HSE06 gives a random alloy of Ca3Ge0.619Sn0.381O [No. 221] a calculated energy band gap of 0.4 eV.
HSE06 predicts that CuAlS2 [P42/m] has a conduction-band effective mass of 0.76 m₀. As measured, CuAlS2 (I-42d) has an electron mass of 0.12 m_e (single crystal, exciton reflectivity analysis).
r²SCAN predicts that ErCo3B2 [P6/mmm] has a 5d-projected local density of states at the Fermi level per eV per erbium atom of 0.18, a 3d-projected local density of states at the Fermi level per eV per cobalt atom of 0.43 and a 2p-projected local density of states at the Fermi level per eV per boron atom of 0.19.
r²SCAN gives Ni2Rh3V4 [No. 12] a 3d-projected local density of states at the Fermi level per eV per vanadium atom of 1.18, a 3d-projected local density of states at the Fermi level per eV per nickel atom of 0.54 and a 4d-projected local density of states at the Fermi level per eV per rhodium atom of 0.49.
r²SCAN predicts that Rh2IrCu [P4/mmm] has a real dielectric function ε_1(633 nm) of -29 and an imaginary dielectric function ε_2(633 nm) of 33.
HSE06 gives AgAsS [No. 62] a calculated direct band gap of 0.76 eV.
r²SCAN predicts that a (01-12)-oriented surface of dolomite-type B2O6SnSr (terminated by a half-occupied layer of O, with B, O, a half-occupied layer of O and SrSn beneath) has a γ_surf of 0.9 J m⁻².
HSE06 gives a Ga dopant on a Cu site in copper zinc silicon sulfide (Cu2ZnSiS4) [No. 31] (1 in 8) a calculated largest energy gap near the Fermi level of 2.124 eV and a calculated gap between the highest occupied and lowest unoccupied levels of 2.124 eV. Experiment gives undoped Cu2ZnSiS4 (orthorhombic, wurtzite-derived, Pmn21) a band gap of 2.94 eV.